DFT results

Compound  Symmetry  System  Theory  Remark  Result
K2Mn2C12O12·2H2O  P2_1/c  -  r2SCAN+rVV10  -  electron density-of-states effective mass 12 m₀; effective density of states in the conduction band at 300 K 1.1e+21 per cm³; separation between the lowest conduction band and the next one of the same spin 0.00 eV; m*_DOS,h 23 m₀; valence band effective density of states Nv at 300 K 2.8e+21 per cm³; spacing between the uppermost valence band and the next one of like spin 0.00 eV
MgPSeS2  C2/m  fluorine on the sulfur site  HSE06 hybrid DFT  -  donor level (+/0) above Ev 1.12 eV; donor level (+/0) below Ec 2.33 eV; acceptor level (0/-) above Ev 1.16 eV; acceptor level (0/-) below Ec 2.29 eV
Y2RhPt3In2  P3m1  -  r2SCAN meta-GGA  -  Vzz at the Rh nucleus -7.94 ×10²¹ V/m²; quadrupole asymmetry parameter for rhodium 0.00
selenate jarosite RbFe3(SeO4)2(OH)6  -  -  r2SCAN+U  -  √⟨u²⟩ per Cartesian component for Rb at 298 K 0.104 Å; √⟨u²⟩ per Cartesian component for Fe at 298 K 0.083 Å; √⟨u²⟩ per Cartesian component for H at 298 K 0.159 Å; √⟨u²⟩ per Cartesian component for Se at 298 K 0.081 Å; √⟨u²⟩ per Cartesian component for O at 298 K 0.107 Å
Au2Sb3Xe2F19(010) surface  P-1  half a plane of F termination above Xe, from the bulk band edges  HSE06 hybrid DFT  -  surface ionisation energy 8.37 eV
ordered Sc2Se2.5S0.5  C2/m  -  r2SCAN meta-GGA  -  electronic density of states at the Fermi level N(EF) 0.038 per eV per atom
PbPdF4  I4/mcm  -  optB86b-vdW  -  magnetization M 0.00 μB per atom
Pd5SnTe  P4/mmm  -  r2SCAN meta-GGA  -  G 25.4 GPa; tensile modulus 71.7 GPa; Poisson's ratio 0.41; ρ 10.4 g/cm3; K 136 GPa; universal anisotropic index 4.2
BiGaRuO6  P42nm  at 300 K  r2SCAN meta-GGA  -  κ_lat (a axis) 9.5 W m⁻¹ K⁻¹; b-direction phonon thermal conductivity kph 9.5 W m⁻¹ K⁻¹; κL along c 12 W m⁻¹ K⁻¹
GeGa2O4  Ama2  -  MACE-MPA-0 (machine-learned potential)  without LO-TO splitting  ω_max(Γ) 805 1/cm
Ba5In2Al3Sn  P-6m2  -  r2SCAN meta-GGA  -  formation energy -0.53 eV per atom
KSrZnF6  Imma  -  r2SCAN meta-GGA  -  highest spin moment in any atom-centred sphere 0.28 μ_B; mean spin-splitting energy over the uppermost 1 eV of the occupied bands 0.009 eV; mean spin splitting ⟨ΔEs⟩ of the empty bands (lowest 1 eV) 0.007 eV; relative energy of the lowest-lying non-altermagnetic spin structure (lowest altermagnet taken as zero) 0.7 meV per magnetic atom
SmYGeI2  P3m1  -  r2SCAN+rVV10  -  layer thickness z_max − z_min from atomic coordinates 7.19 Å; layer strain upon isolation from the bulk 0.0 %; bulk layer spacing d 10.65 Å; minimum interlayer atom–atom distance 4.25 Å
K3Na2AuO2Te  P-4m2  -1% biaxial strain in the (001) plane  HSE06 hybrid DFT  -  conduction-band effective mass 1.00 m₀
Zr3Co5B2  P4/mbm  -  r2SCAN meta-GGA  -  plasma energy 2.85 eV; square root of the mean-square Fermi velocity 2.88 ×10⁵ m/s; electrical resistivity times electron MFP 19.4 ×10⁻¹⁶ Ω m²; minimum plasma frequency 2.10 eV; maximum Drude plasma frequency 3.94 eV; resistivity × MFP along the best axis 11.4 ×10⁻¹⁶ Ω m²
BaCaZn2Ga2  P-3m1  -  r2SCAN meta-GGA  -  11 component of the elastic stiffness tensor in Voigt notation 111 GPa; 12 component of the elastic stiffness tensor in Voigt notation 22.4 GPa; 13 component of the elastic stiffness tensor in Voigt notation 19.1 GPa; 33 component of the elastic stiffness tensor in Voigt notation 76.0 GPa; 44 component of the elastic stiffness tensor in Voigt notation 24.2 GPa; 14 component of the elastic stiffness tensor in Voigt notation 0.4 GPa